Calculated properties

Within r²SCAN+U+rVV10, CrRe₂O₈ [C2/m] is found to have an electron mass within layers of 0.79 m_e, an electron density of states mass of 1.2 m_e, an effective density of conduction states at 300 K of 3.3e+19 per cm³, a distance to the next conduction band of its spin of 0.34 eV, a hole mass of 7.5 m_e and a hole mass within layers of 5.1 m_e.
Er₂OBr₃ [C2/m] was studied in r²SCAN+rVV10, where its electron mass within layers equals 1.6 m_e, its electron density of states mass equals 2.5 m_e, its effective density of conduction states at 300 K equals 1e+20 per cm³, its distance to the next conduction band equals 0.58 eV, its hole mass equals 10 m_e and its hole mass within layers equals 7.3 m_e.
Within r²SCAN+rVV10, GeSbSe [C2/m] is found to have an electron mass within layers of 0.37 m_e, an electron density of states mass of 0.92 m_e, an effective density of conduction states at 300 K of 2.2e+19 per cm³, a distance to the next conduction band of 1.05 eV, a hole mass of 0.26 m_e and a hole mass within layers of 0.18 m_e.
Within r²SCAN+rVV10, C₆H₆NO₆PZn [P2₁/m] is found to have an electron mass within layers of 9.5 m_e, an electron density of states mass of 11 m_e, an effective density of conduction states at 300 K of 8.9e+20 per cm³, a distance to the next conduction band of 0.00 eV, a hole mass of 1.9 m_e and a hole mass within layers of 1.3 m_e.